Calculated properties

When Ag₄Ca₂Ba (Immm) is calculated with r2SCAN meta-GGA, the reflectance at 450 nm is 64 %, the reflectance at 550 nm is 66 %, the reflectance at 633 nm is 67 % and the reflectance at 650 nm is 68 %.
We ran r²SCAN+DMFT at 600 K with a fixed double counting on RuFe (P6₃/mmc) (double counting: fixed, bands: r2scan, kelvin: 600) and found that its smaller of the magnetic-ion shares of the valence and conduction band edge states in DMFT, taken as 0 when no gap exists or a wide band sets it is 0.00 %.